{"formula": "Ce2Na3Se6Zr", "sg": "C2/m", "xc": "DFT-HSE06", "computed E_gap [eV]": 0.56}